DFT results

With r²SCAN0, we obtain for NaCaBe2F7 (space group Pna21) a theoretical band gap of 11.09 eV.
With GGA-PBE, we obtain for TaRe2 (space group P-3m1, #164) a theoretical band gap of 0.00 eV.
With HSE06@PBE, we obtain for GeSiC2 (space group R3m) (-3.6% biaxial strain in the (11-20) plane) a theoretical band gap of 0.90 eV.
Experiment gives Li3Sb (P63/mmc) a band gap of 1.0 eV (hexagonal, n-type photocathode). With GGA-PBE, we obtain for hexagonal Li3Sb (space group P63/mmc) a theoretical band gap of 0.50 eV.
As measured, Si0.5Ge0.5 (alloy, amorphous) has an optical gap of 1.45 eV (film, hydrogenated a-Si,Ge:H, about 50 at.% Ge, glow discharge, Tauc plot). With GGA-PBE, we obtain for wurtzite SiGe (space group P63mc, #186) (under biaxial strain of -0.8% in the (0001) plane) a theoretical band gap of 0.50 eV.
With DD-r²SCANH with spin-orbit coupling, we obtain for RbAsSe2 (space group P-1) a theoretical band gap of 2.55 eV.
With HSE, we obtain for PtGeSe (space group Pmn21, #31) a theoretical band gap of 0.00 eV.
With r²SCAN+rVV10, we obtain for Tl6O2Se (space group P31m, #157) a theoretical band gap of 0.77 eV.
With HSE, we obtain for RbCaSb (space group P4/nmm, #129) a theoretical band gap of 2.26 eV.
Experimentally, MgO (rocksalt, Fm-3m) has a band gap of 7.77 eV (300 K). Calculations on wurtzite MgO with HSE06@PBE yield a theoretical band gap of 5.06 eV.
With HSE, we obtain for V3SbS6 (space group Cm) a theoretical band gap of 0.43 eV.
With HSE, we obtain for LiCa2CuP2 (space group Pnma) a theoretical band gap of 1.31 eV.
Calculations on TaPt3 (space group Pmmn, #59) with r²SCAN+rVV10 yield a theoretical band gap of 0.00 eV.
When AlSb (sphalerite, F-43m) at ambient pressure is measured, the band gap is 1.6 eV (298 K). With GGA-PBEsol, we obtain for AlSb (space group F-43m) (at 1 GPa) a theoretical band gap of 1.10 eV.
Calculations on CaCN2 (space group R-3m, #166) (under biaxial strain of -0.8% in the (0001) plane) with r²SCAN yield a theoretical band gap of 4.06 eV.
Calculations on CaPdAl (space group Pbcm, #57) with r²SCAN yield a theoretical band gap of 0.00 eV.
Calculations on LiPbF3 (space group Pm-3m, #221) with DFT-LDA yield a theoretical band gap of 3.67 eV.
With HSE06@PBE, we obtain for the (010) surface of SnSiO4 (space group Cmmm) (6.5 Å film) a theoretical band gap of 3.17 eV.
With PBE+U, we obtain for MgZnW2O8 (space group P2) (+3% biaxial strain in the (001) plane) a theoretical band gap of 3.10 eV.
Calculations on BaMg2As2 (space group C2/m, #12) with DFT-LDA yield a theoretical band gap of 0.99 eV.
Calculations on Rb3KO2 (space group R3m) with HSE yield a theoretical band gap of 2.69 eV.
Calculations on Pb2SnBrF5 (space group Cm, #8) with HSE yield a theoretical band gap of 3.70 eV.
With HSE, we obtain for SrPt5Te (space group P4/mmm) a theoretical band gap of 0.00 eV.
With GGA-PBE, we obtain for MgNiMnF6 (space group C2/m, #12) a theoretical band gap of 0.71 eV.